formula, symmetry, method, heat released on formation per unit weight in the random phase approximation [kJ/g]
V5Se2S6, "C2/m, no. 12", derived from the RPA on formation and cohesion (on r2SCAN's orbitals), 2.100